DFT results

formula & space group & method & unit cell volume (Z = 3) [Å³] & volume per atom [Å³] \\
\hline
TaNbC & P3m1, no. 156 & PET-OMat-S (machine-learned potential) & 127.1 & 14.13 \\